{"compound": "MgF2(101) with a Ta2GaC(0001) overlayer", "method": "r2SCAN+rVV10", "minimum interfacial distance [Å]": 2.20, "interface dipole (ID) [eV]": 0.944}
{"compound": "Ba2PCl(10-14) with a TiH2(112) overlayer, coincidence cell 2", "method": "r2SCAN+rVV10", "minimum interfacial distance [Å]": 2.56, "interface dipole (ID) [eV]": 1.39}
{"compound": "PbS(100) with a 6H SiC(10-10) overlayer", "method": "r2SCAN+rVV10", "minimum interfacial distance [Å]": 1.83}
{"compound": "TeO2(100) with a SiO2(001) (P41212) overlayer", "method": "r2SCAN+rVV10", "minimum interfacial distance [Å]": 1.63}